DFT results

According to TASK, ordered In0.5Ga0.5S0.5Se0.5 (space group R3m, No. 160) ((0001)-plane biaxial strain: +1.6%) has a calculated band gap E_g of 1.54 eV.